When the (110) surface of RuCoGaGe (F-43m) (10.4 Å film) is calculated with r2SCAN+rVV10, the workfunction is 4.9 eV.

When the (110) face of orthorhombic BaGe$_2$Pt$_5$ (Immm) is calculated with r2SCAN meta-GGA, the workfunction is 3.6 eV.

We ran r2SCAN meta-GGA on the (110) face of tetragonal PtRh$_4$Ta$_5$ (P4/mmm) (4.0 Å film) and found that its workfunction is 4.2 eV.

We ran MS-PBEl on a sheet of TaNbAgS4 (P3m1) (2 layers) (remark: doubtful) and found that its workfunction is 5.8 eV.

When the (001) face of orthorhombic PdScSi (Pnma) (11.2 Å film) is calculated with DFT (PBEsol), the workfunction is 3.5 eV.

When the (11-24) face of hexagonal B$_4$NbY (P6/mmm) is calculated with r2SCAN meta-GGA, the workfunction is 3.5 eV.

When the (110) face of tetragonal Fe$_2$MnSn (P4/mmm) is calculated with r2SCAN meta-GGA, the workfunction is 4.0 eV.

We ran r2SCAN meta-GGA on the (100) face of tetragonal AgCu$_7$ (P4/mmm) (top layer 4 Cu, then Cu$_3$Ag) and found that its workfunction is 4.4 eV.

We ran r2SCAN meta-GGA on the (100) face of monoclinic C$_2$Mo$_5$ (C2/c) and found that its workfunction is 4.0 eV.

When the (10-10) face of hexagonal CGa$_2$Mo$_2$ (P6$_3$/mmc) (top layer Ga (out of MoGa), then Mo (out of MoGa) and C) is calculated with r2SCAN meta-GGA, the workfunction is 4.3 eV.

When the (110) face of tetragonal MoSiTc$_2$ (P4$_2$/mmc) is calculated with r2SCAN meta-GGA, the workfunction is 4.8 eV.

We ran r2SCAN meta-GGA on the (20-3) face of monoclinic N$_3$V$_{32}$ (P2/m) and found that its workfunction is 3.8 eV.